Simulation summary

the silver gold tin oxide AgAuSnO2 [C2/c] was studied in PBEsol, where its reciprocal of the direction-averaged inverse hole effective mass equals 0.401 m_0.
ScSnCl5 [Immm] was studied in WC, where its reciprocal of the direction-averaged inverse hole effective mass equals 0.698 m_0.